Formula; Symmetry; Method; Average distance from Fe to its 12 nearest neighbors [angstrom]; Average distance from Co to its 12 nearest neighbors [angstrom]
Ni6Pt2CoFe3V4; C2; PBEsol; 2.533; 2.528